Simulation summary

compound & symmetry & theory & average net Bader charge per Y atom [e] & average net Bader charge per Sn atom [e] & average net Bader charge per C atom [e] & average net Bader charge per S atom [e] \\
\hline
Y4SnC2S & P-6m2 & r²SCAN & 1.80 & -1.15 & -2.30 & -1.46 \\